{"formula": "SrLaAg2As2", "sg": "P-3m1", "xc": "PET-MAD-S 1.6 (machine-learned potential)", "unit cell volume [Å³]": 147.0, "number of formula units Z": 1}
{"formula": "ThAu2Si2", "sg": "I4/mmm, No. 139", "xc": "r²SCAN", "conventional cell volume [Å³]": 191.5, "number of atoms in the cell": 10}
{"formula": "TaCu3", "sg": "P4/mmm, No. 123", "xc": "r²SCAN", "volume of the conventional unit cell [Å³]": 52.48, "number of atoms in the cell": 4, "volume per atom [Å³]": 13.12}
{"formula": "B4PN3", "sg": "P-43m, No. 215", "xc": "MACE-MPA-0 (machine-learned potential)", "cell volume V (8 atoms) [Å³]": 60.94}
{"formula": "HfWN2", "sg": "P-3m1, No. 164", "xc": "PBEsol", "unit cell volume (4 atoms) [Å³]": 42.88, "volume per atom [Å³]": 10.72}
{"formula": "NiCoSi2", "sg": "P4/mmm, No. 123", "xc": "PBEsol", "volume of the conventional unit cell (4 atoms) [Å³]": 42.63, "volume per atom [Å³]": 10.66}
{"formula": "Sc4Co3Sb4", "sg": "Pm, No. 6", "xc": "r²SCAN", "volume of the conventional unit cell (Z = 1) [Å³]": 215.5}
{"formula": "Zn2SnSiAs4", "sg": "I-4, No. 82", "xc": "r2SCAN+D3(BJ)", "cell volume [Å³]": 367.2, "number of formula units Z": 2}
{"formula": "W7O6F30", "sg": "R-3, No. 148", "xc": "rVV10", "volume of the unit cell (hexagonal axes) [Å³]": 1811, "number of formula units Z": 3}
{"formula": "LiLuO2", "sg": "R-3m", "xc": "r2SCAN+rVV10", "cell volume V (hexagonal axes, Z = 3) [Å³]": 136.1, "volume per atom [Å³]": 11.34}
{"formula": "MgNi4S6", "sg": "R-3, No. 148", "xc": "PBEsol", "unit cell volume (hexagonal axes, 33 atoms) [Å³]": 468.7}
{"formula": "BaHfTi2N4", "sg": "P4/nmm", "xc": "PBEsol", "volume of the unit cell [Å³]": 217.1, "number of atoms in the cell": 16, "volume per atom [Å³]": 13.57}
{"formula": "LiGeI3", "sg": "R3m, No. 160", "xc": "r2SCAN+D4", "volume of the conventional unit cell (hexagonal axes) [Å³]": 523.2, "number of atoms in the cell": 15}
{"formula": "ScFe5", "sg": "P6/mmm, No. 191", "xc": "SevenNet-l3i5 (machine-learned potential)", "cell volume (Z = 1) [Å³]": 79.76}
{"formula": "hcp Mn", "xc": "MACE-MPA-0 (machine-learned potential)", "unit cell volume (2 atoms) [Å³]": 21.99, "volume per atom [Å³]": 11.00}
{"formula": "In2GaAl2P5", "sg": "I-4m2, No. 119", "xc": "GFN1-xTB (tight binding)", "unit-cell volume [Å³]": 468.4, "number of formula units Z": 2, "volume per atom [Å³]": 23.42}
{"formula": "Li4Cu3", "sg": "I4/mmm, No. 139", "xc": "HSE06", "volume of the conventional unit cell [Å³]": 203.5, "number of atoms in the cell": 14}
{"formula": "TeSO5", "sg": "P-1, No. 2", "xc": "HSE06", "unit cell volume (Z = 8) [Å³]": 794.1}
{"formula": "NiAgBr6", "sg": "C2/m, No. 12", "xc": "r2SCAN+D3(BJ)", "volume of the conventional unit cell [Å³]": 441.6, "number of formula units Z": 2, "volume per atom [Å³]": 27.60}
{"formula": "Hf3Nb4Ag", "sg": "P4/mmm, No. 123", "xc": "r²SCAN", "cell volume V (Z = 1) [Å³]": 154.9, "volume per atom [Å³]": 19.36}
{"formula": "CsPdF6", "sg": "R-3, No. 148", "xc": "r2SCAN+rVV10", "unit cell volume (hexagonal axes) [Å³]": 386.6, "number of atoms in the cell": 24, "volume per atom [Å³]": 16.11}
{"formula": "Ag2PbTeS2", "sg": "Imm2, No. 44", "xc": "r2SCAN+rVV10", "unit cell volume (Z = 2) [Å³]": 330.8}
{"formula": "ZnSc2Hf", "sg": "P4/mmm, No. 123", "xc": "PET-MAD-S 1.6 (machine-learned potential)", "cell volume (Z = 1) [Å³]": 84.02}
{"formula": "GeNb2O6", "sg": "C2/c, No. 15", "xc": "r2SCAN+rVV10", "cell volume V [Å³]": 449.6, "number of formula units Z": 4}
{"formula": "Ru6ZnSi", "sg": "P4/mmm, No. 123", "xc": "PET-OMat-S (machine-learned potential)", "unit-cell volume [Å³]": 109.2, "number of formula units Z": 1, "volume per atom [Å³]": 13.66}
{"formula": "PVO4", "sg": "I41/a", "xc": "PBEsol", "remark": "doubtful", "unit cell volume [Å³]": 207.6, "number of formula units Z": 4, "volume per atom [Å³]": 8.652}
{"formula": "B2NP", "sg": "P-6m2", "xc": "PBE+D3(BJ)", "unit cell volume (Z = 1) [Å³]": 52.62}
{"formula": "RbNa2BN2", "sg": "I4/mmm", "xc": "r²SCAN", "unit cell volume (12 atoms) [Å³]": 188.8}
{"formula": "CsThOs4P4", "sg": "P4/mmm, No. 123", "xc": "PBE", "cell volume V (10 atoms) [Å³]": 204.9}
{"formula": "Fe4Co3Ni", "sg": "Pmmm, No. 47", "xc": "MACE-MPA-0 (machine-learned potential)", "volume of the unit cell (8 atoms) [Å³]": 93.47, "volume per atom [Å³]": 11.68}
{"formula": "Mn2InP2", "sg": "Cmmm", "xc": "BEEF-vdW", "remark": "not the ground state; doubtful", "cell volume (Z = 2) [Å³]": 182.4, "volume per atom [Å³]": 18.24}
{"formula": "RbCuMnS2", "sg": "I-4m2, No. 119", "xc": "SevenNet-l3i5 (machine-learned potential)", "volume of the unit cell [Å³]": 220.9, "number of formula units Z": 2}